DFT results

NbTiZrN3 (space group Imm2, no. 44) by PBEsol+DMFT → largest lasting moment of a d shell in the paramagnet 0.108 μB, largest instantaneous moment of a d shell 1.605 μB, mass enhancement of the quasiparticles 1.127
TaFeNiAl (space group F-43m) by PBEsol+DMFT → largest lasting moment of a d shell in the paramagnet 0.658 μB, largest instantaneous moment of a d shell 1.782 μB, mass enhancement of the quasiparticles 1.687
Mo2O3 (space group R-3c) by PBEsol+DMFT → largest lasting moment of a d shell in the paramagnet 0.000 μB, largest instantaneous moment of a d shell 1.626 μB, mass enhancement of the quasiparticles 1.138
Y2MnIr4Si3 (space group P-4m2), neutral Ir vacancy (site 1 of 3), 30-atom cell by PBEsol+DMFT (remark: not the ground state) → largest lasting moment of a d shell in the paramagnet 3.352 μB, largest instantaneous moment of a d shell 3.565 μB
GaMn2Ge (space group I4mm, no. 107) by PBEsol+DMFT → largest lasting moment of a d shell in the paramagnet 3.123 μB, largest instantaneous moment of a d shell 3.397 μB
Mo3GeSi5 (space group I4mm), +2% biaxial strain in the (110) plane by PBEsol+DMFT → largest lasting moment of a d shell in the paramagnet 0.059 μB, largest instantaneous moment of a d shell 1.693 μB, mass enhancement of the quasiparticles 1.058
Ni3Si (space group Pm-3m) by PBEsol+DMFT → largest lasting moment of a d shell in the paramagnet 0.073 μB, largest instantaneous moment of a d shell 1.002 μB, mass enhancement of the quasiparticles 1.477
NiAuCuIn (space group P42/mmc) by PBEsol+DMFT → largest lasting moment of a d shell in the paramagnet 0.070 μB, largest instantaneous moment of a d shell 0.951 μB, mass enhancement of the quasiparticles 1.294
La2NiGeO6 (space group C2/m), neutral Li interstitial, 30-atom cell by PBEsol+DMFT (remark: not the ground state) → largest lasting moment of a d shell in the paramagnet 1.877 μB, largest instantaneous moment of a d shell 1.918 μB
GaCoMn2 (space group F-43m, no. 216) by PBEsol+DMFT → largest lasting moment of a d shell in the paramagnet 3.244 μB, largest instantaneous moment of a d shell 3.477 μB
GaMnGe (space group P4/nmm, no. 129) by PBEsol+DMFT → largest lasting moment of a d shell in the paramagnet 2.474 μB, largest instantaneous moment of a d shell 2.945 μB
cubic Laves phase Co2Nb, substitutional Zr on the Co site (ZrCo), Zr doping level: 25% by PBEsol+DMFT → largest lasting moment of a d shell in the paramagnet 0.222 μB, largest instantaneous moment of a d shell 1.772 μB